We ran r²SCANh on CdMgSi$_{2}$As$_{4}$ [I$\bar{4}$] and found that its calculated band gap is 2.0 eV. We ran DFT (r2SCAN) on ZrHf$_{3}$O$_{8}$ [P1] (remark: signs depend on the cell's orientation) and found that its piezoelectric modulus d$_{11}$ is -0.2 pC/N, its piezoelectric modulus d$_{12}$ is -0.1 pC/N, its piezoelectric modulus d$_{13}$ is 0.3 pC/N, its piezoelectric modulus d$_{14}$ is 0.2 pC/N, its piezoelectric modulus d$_{15}$ is 0.0 pC/N and its piezoelectric modulus d$_{16}$ is 7.0 pC/N. We ran r²SCAN+rVV10 on NiAl (110)/MgO (100) (remark: this method failed a lab check: work of separation) and found that its W$_{sep}$ is 0.683 J/m². We ran DFT (r2SCAN) on SnPt$_{4}$Ba$_{2}$Ge$_{3}$ [P$\bar{4}$m2] and found that its ħω_p (intraband, unscreened) is 4.36 eV, its lowest bare plasma energy over all polarisations is 2.95 eV, its lowest volume plasmon energy E$_{p}$ is 12.49 eV, its plasmonic quality factor −ε$_{1}$/ε$_{2}$ at 633 nm is 0.46, its opaque-surface solar absorptance α$_{sol}$ is 39 % and its daylight transmission at 10 nm thickness is 32 %.